{"formula": "ThN(100) on top of cubic PbTiO3(100)", "xc": "r2SCAN+rVV10 with HSE06 band edges", "remark": "this method failed a lab check: a barrier's change between two metals on one substrate", "electron injection barrier [eV]": 0.167, "hole injection barrier [eV]": 2.54}
{"formula": "YPt2(111) on top of HfS2(0001)", "xc": "r2SCAN+rVV10 with HSE06 band edges", "remark": "this method failed a lab check: a barrier's change between two metals on one substrate", "electron injection barrier [eV]": 0.25, "hole injection barrier [eV]": 1.59}
{"formula": "FeCo(110) on top of trigonal Si3N4(10-10)", "xc": "r2SCAN+rVV10 with HSE06 band edges", "remark": "this method failed a lab check: a barrier's change between two metals on one substrate", "electron injection barrier [eV]": 4.24, "hole injection barrier [eV]": 1.90}
{"formula": "Cu3Se2 contact to β-Ga2O3(001)", "xc": "r2SCAN with HSE06 band edges", "remark": "this method failed its lab check", "electron injection barrier [eV]": 1.10, "hole injection barrier [eV]": 3.09}
{"formula": "HfN(100) on top of BaCl2(100)", "xc": "r2SCAN+rVV10 with HSE06 band edges", "remark": "this method failed a lab check: a barrier's change between two metals on one substrate", "electron injection barrier [eV]": 0.93, "hole injection barrier [eV]": 5.32}
{"formula": "Ni(111)–MgAl2O4(001) interface", "xc": "r2SCAN+rVV10 with HSE06 band edges", "electron injection barrier [eV]": 3.31}
{"formula": "NbB2 contact to 3C-SiC(110)", "xc": "r2SCAN with HSE06 band edges", "remark": "this method failed its lab check", "electron injection barrier [eV]": 0.80, "hole injection barrier [eV]": 1.42}
{"formula": "Cmcm ZrSi2(001) on P-3m1 HfSe2(0001)", "xc": "r2SCAN+rVV10 with HSE06 band edges", "remark": "this method failed a lab check: a barrier's change between two metals on one substrate", "electron injection barrier [eV]": 0.188, "hole injection barrier [eV]": 0.811}
{"formula": "LaCu2 contact to c-BN(110)", "xc": "r2SCAN with HSE06 band edges", "remark": "this method failed its lab check", "electron injection barrier [eV]": 2.30, "hole injection barrier [eV]": 3.48}
{"formula": "Nb4O5(100) on top of AgAlS2(110)", "xc": "r2SCAN+rVV10 with HSE06 band edges", "remark": "this method failed a lab check: a barrier's change between two metals on one substrate", "electron injection barrier [eV]": 1.48, "hole injection barrier [eV]": 1.71}
{"formula": "Ti(10-11) on top of Ta2O5(110)", "xc": "r2SCAN+rVV10 with HSE06 band edges", "remark": "this method failed a lab check: a barrier's change between two metals on one substrate", "electron injection barrier [eV]": 0.55, "hole injection barrier [eV]": 4.14}
{"formula": "NdGa2(10-11) on top of LaSeF(10-12)", "xc": "r2SCAN+rVV10 with HSE06 band edges", "remark": "this method failed a lab check: a barrier's change between two metals on one substrate; 4f levels left out", "electron injection barrier [eV]": 0.12, "hole injection barrier [eV]": 2.33}
{"formula": "Fe(110) on top of Ta2O5(100)", "xc": "r2SCAN+rVV10 with HSE06 band edges", "remark": "this method failed a lab check: a barrier's change between two metals on one substrate", "electron injection barrier [eV]": 0.95, "hole injection barrier [eV]": 3.73}
{"formula": "Gd on AlP(001)", "xc": "r2SCAN with HSE06 band edges", "remark": "this method failed a lab check: a barrier's change between two contacts on one III–V crystal; this method failed a lab check: a barrier's change between two nitrides or other such compounds on Si or Ge; 4f levels left out", "electron injection barrier [eV]": 0.26, "hole injection barrier [eV]": 2.00}
{"formula": "ScPt3(110) on top of AgI(110)", "xc": "r2SCAN+rVV10 with HSE06 band edges", "remark": "this method failed a lab check: a barrier's change between two metals on one substrate", "electron injection barrier [eV]": 1.44, "hole injection barrier [eV]": 0.84}
{"formula": "Au(111)–KCl(001) interface", "xc": "r2SCAN+rVV10 with HSE06 band edges", "electron injection barrier [eV]": 3.84}